Calculated properties

Formula & Symmetry & System & Functional & Remark & Static dielectric constant & lab value \\
\hline
Ruddlesden–Popper Cd$_{2}$Cl$_{7}$Cs$_{3}$ & - & - & r2SCAN+D3(BJ) & - & 7.6 & - \\
Na2Zn(SO4)2·4H2O & P21/c & - & r2SCAN & - & 6.1 & - \\
zinc-blende AlP & F-43m & +3.6% uniaxial strain along [111] & LDA & - & 10.7 & unstrained AlP (zincblende, F-43m): static permittivity = 9.8 \\
H$_{2}$Na$_{2}$S & No. 15 & - & PBEsol & - & 8.3 & - \\
Ba3SrNiO5 & P4/nmm & - & r2SCAN+U, with HSE06's ε∞ & - & 38.1 & - \\
K2Mo2O7 & P-1 & - & HSE06 & - & 11.2 & static permittivity = 7.5 (ceramic, microwave, conventionally sintered) \\
GeMgS$_{4}$Zn & No. 82 & -2.4% uniaxial strain along [110] & r2SCAN & - & 7.9 & - \\
InGa3S2Te4 & P1 & - & PBEsol & doubtful & 13.8 & - \\